Computed values

We ran r2SCAN on LuGa5 in Cmmm and found that its unit cell volume (Z = 2) is 216.6 Å³.
When Rb4HIBr2 in P2/m is calculated with MACE-MPA-0 (machine-learned potential), the unit cell volume (Z = 1) is 327.1 Å³ and the volume per atom is 40.88 Å³.
When CuAlSeS in Cm is calculated with HSEsol, the volume of the conventional unit cell is 475.3 Å³ and the number of atoms in the cell is 24.
We ran PBE on NbWO4 in Cmmm and found that its cell volume is 139.8 Å³, its number of formula units Z is 2 and its volume per atom is 11.65 Å³.
When Ba2SnTe3 in C2/c is calculated with r2SCAN+rVV10, the volume of the unit cell (Z = 4) is 963.8 Å³ and the volume per atom is 40.16 Å³.
We ran HISS on AgLaYAl in F-43m and found that its volume of the unit cell (Z = 4) is 425.8 Å³.
When Ag2Cu2TiSe4 in I-42m is calculated with PBEsol, the conventional cell volume is 387.3 Å³ and the number of atoms in the cell is 18.
When BaMgSeSO8 in R3 is calculated with r2SCAN, the unit-cell volume (hexagonal axes, Z = 3) is 475.0 Å³.
When rutile SnO2 is calculated with HSE06, the unit-cell volume (6 atoms) is 72.33 Å³.
We ran r2SCAN50 on Al4AsSb3 in Pmm2 and found that its conventional cell volume is 215.2 Å³ and its number of formula units Z is 1.
We ran r2SCAN on Ti2Cu3Ga in P2/m and found that its conventional cell volume (6 atoms) is 83.45 Å³.
We ran r2SCAN on In2GaSn in Fm-3m and found that its volume of the unit cell is 400.0 Å³ and its number of formula units Z is 4.
We ran rVV10 on Nb2CSTe in Cm and found that its unit cell volume is 182.2 Å³ and its number of formula units Z is 2.
When dolomite-type BaTi(BO3)2 in R-3 is calculated with r2SCAN, the conventional cell volume (hexagonal axes, Z = 3) is 361.2 Å³.
When TlPbGeO3F in P-6m2 is calculated with SevenNet-l3i5 (machine-learned potential), the conventional cell volume (7 atoms) is 146.2 Å³.
When Ti6W3Ni2Pd in Immm is calculated with r2SCAN, the unit cell volume is 356.2 Å³ and the number of formula units Z is 2.
When NaPCO in R3m is calculated with PBEsol (remark: doubtful), the conventional cell volume (hexagonal axes, Z = 3) is 248.9 Å³ and the volume per atom is 20.74 Å³.
When AlNi in R-3m is calculated with CHGNet 0.3.0 (machine-learned potential), the unit cell volume (hexagonal axes) is 75.11 Å³ and the number of formula units Z is 3.
We ran PET-OMat-S (machine-learned potential) on Hf4N3 in I4/mmm and found that its unit cell volume is 185.8 Å³ and its number of formula units Z is 2.
When CsVN2 in Fd-3m is calculated with HSE06, the cell volume is 567.5 Å³, the number of formula units Z is 8 and the volume per atom is 17.73 Å³.
We ran r2SCAN on RbNa2PbF8 in P2/m and found that its unit-cell volume (Z = 1) is 201.7 Å³ and its volume per atom is 16.81 Å³.
We ran GFN1-xTB (tight binding) on fcc Ti and found that its volume of the unit cell (4 atoms) is 73.32 Å³.
We ran PBEsol on AgAlGeSe4 in I-4 and found that its cell volume V (Z = 2) is 340.9 Å³.
When WCo2Be in Fm-3m is calculated with r2SCAN, the volume of the conventional unit cell is 181.4 Å³ and the number of atoms in the cell is 16.